Simulation summary

VASP (PBEsol) gives MoS2 (dopant: Nb, doping density: 10^20/cm³, growth: 900 °C at anion share 0.75) a log10 p (cm^-3) of 20.00, a common logarithm of the solubility per cubic centimeter of 20.81 and a supersaturation (μ − μ_sat) of -0.484 eV.
DFT (r2SCAN) gives LiSn2N3 in Cmc21 an enthalpy of formation of -0.1 eV per atom.
PBEsol, for the best-conducting or the mean polarisation predicts that BaCd5 in P6/mmm, hexagonal (wavelength: 250, thickness: 10) has a lowest plasmon energy ħω_p (highest-conductivity or averaged polarization) of 7.83 eV.
DFT (PBE) gives Ag4GeTe3 in R-3m, rhombohedral a density ρ of 7.18 g/cc, an energy above the lowest-energy combination of other phases of 33 meV per atom and an E_coh per atom of 2.67 eV per atom.
PET-OMAD-S (machine-learned potential) gives Li4ICl3 in Pm-3m an enthalpy of formation of -1.7 eV per atom.
hybrid DFT (HSE06) predicts that Zr2TiGeO8 in I-42m, tetragonal has a computed VBM–CBM gap of 4.0 eV.
PET-OMAD-S+D3(BJ) (machine-learned potential) gives a free-standing 2D crystal of MoSeTe in Pm, monoclinic (1 monolayer) a cleavage energy of 0.9 J/m².
hybrid DFT (HSE06) gives LaAcAl2O6 in I4/mmm, tetragonal a computed lowest direct bandgap of 5.19 eV.
DFT (r2SCAN) predicts that Rb2CdTcBr6 in Fm-3m has a density ρ of 4.28 g/cc, an energy above the lowest-energy combination of other phases of 146 meV per atom and an E_coh per atom of 2.86 eV per atom.
r²SCAN+U gives MnZrCl6 in R3, rhombohedral a total magnetic moment per atom of 0.6 μB per atom.
a learned potential, quasi-harmonic to first order, on a structure that the potential relaxed and DFT didn't predicts that Yb2InSn2 in P4bm, tetragonal has a mean linear thermal expansivity at 300 K calculated with a machine-learned force field (MLFF) of 18.0 ppm/°C, an average Grüneisen parameter at 300 K from a machine-learning potential of 1.52, a thermal pressure coefficient at 300 K from a machine-learning potential of 2.28 MPa/K, a MLIP-predicted coefficient of thermal expansion α_a at 300 K of 23.9 ppm/°C, a coefficient of thermal expansion in the b direction at 300 K calculated with a machine learning interatomic potential of 23.9 ppm/°C and an α_c (300 K, MLIP) of 6.0 ppm/°C.
DFT (r2SCAN) gives Cr23C6-type Ni23B6 a density ρ of 8.52 g/cc, an energy above the lowest-energy combination of other phases of 28 meV per atom, an E_coh per atom of 5.12 eV per atom and a N(E_F) of 0.73 per eV per atom.
r²SCAN+U gives BaCdCo2O5 in P4mm, tetragonal a density ρ of 6.69 g/cc and a N(E_F) of 0.27 per eV per atom.
DFT (PBE) predicts that Be2Au2Cr3O12 in C2 has an enthalpy of formation of -1.6 eV per atom.
r²SCAN+U+rVV10 predicts that RbCrCl3 in I4/mcm, tetragonal has a computed VBM–CBM gap of 0.0 eV.
r²SCAN+D4 gives TaSbO4 in C2/c, monoclinic a Sb s character of the valence band edge of 22 %.
DFT (r2SCAN) gives Zr3Cu4Si4 in Immm, orthorhombic an enthalpy of formation of -0.6 eV per atom.
r²SCAN+rVV10 gives Na5S2Br in P3m1, trigonal a density ρ of 2.07 g/cc, an energy above the lowest-energy combination of other phases of 66 meV per atom and an E_coh per atom of 3.00 eV per atom.
r²SCAN+rVV10 predicts that a sheet of WS2 (two layers, parallel, S over S) has a computed VBM–CBM gap of 1.8 eV.
PET-OMat-S (machine-learned potential) predicts that A-Gd2O3 (biaxial ε_∥ = +2%, (0001) plane) has a strain energy of 8.915 meV per atom and a mean in-plane stress σ_∥ (positive = tensile) of 4.755 GPa.
r²SCAN+rVV10 predicts that Tl2Au2HfSe4 in C222 (no spin) has a cell volume per atom of 27 Å^3/atom.
MACE-MPA-0 (machine-learned potential) gives Ag2BC2 in I4/mmm, tetragonal (remark: doubtful: it relaxed to a cell whose proportions differ from the given one's by over 8%) an enthalpy of formation of 1.1 eV per atom.
r²SCAN+rVV10 gives Li2CdBr4 in I-42m, tetragonal a lowest zone-center optical phonon frequency of 54 1/cm, a highest optical phonon frequency for q → 0 including the nonanalytic term of 382 1/cm and an average frequency ω_avg of the polar lattice vibrations of 110 1/cm.
revPBE gives TlO4Cl in F-43m (+2.25% biaxial strain in the (110) plane) (remark: doubtful) a harmonic mean of the directional hole effective masses of 3.478 m_e.